Calculated properties

| Formula | Space group | Theory | Result |
|---|---|---|---|
| tetragonal Zr5Li | P4/mmm, No. 123 | MACE-MPA-0 (machine-learned potential) | cell volume (Z = 1) 134.4 Å³ |
| orthorhombic BNH2 | Pmma, No. 51 | r2SCAN+rVV10 | cell volume (8 atoms) 68.64 Å³ |
| cubic TaCu | Pm-3m, No. 221 | PET-OMat-S (machine-learned potential) | cell volume 30.21 Å³; number of atoms in the cell 2 |
| tetragonal LiMn2CuAs2 | P42/nmc, No. 137 | r²SCAN | cell volume 204.1 Å³; number of atoms in the cell 12; volume per atom 17.01 Å³ |
| tetragonal SiS2 | P42/nmc, No. 137 | HSE06+D3 | cell volume (Z = 2) 120.2 Å³ |
| cubic NiCu2Al | F-43m, No. 216 | HSE12s | cell volume (16 atoms) 190.4 Å³; volume per atom 11.90 Å³ |
| cubic SrRh2 | Fd-3m, No. 227 | PET-OMAD-S (machine-learned potential) | cell volume 441.3 Å³; number of atoms in the cell 24 |
| monoclinic BaMg2Si2O7 | C2/c, No. 15 | HSE | cell volume (96 atoms) 1278 Å³ |
| cubic Eu3S4 | I-43d, No. 220 | r²SCAN | cell volume (Z = 4) 630.8 Å³ |
| pyrite-type PtSb2 | Pa-3 | PET-OMat-S (machine-learned potential) | cell volume (Z = 4) 280.8 Å³ |
| tetragonal K2HgSnSe4 | I-42m, No. 121 | GGA-PBEsol | cell volume 445.8 Å³; number of atoms in the cell 16 |
| CaAgCuF6 | P-31c | r²SCAN | cell volume 248.9 Å³; number of formula units Z 2; volume per atom 13.83 Å³ |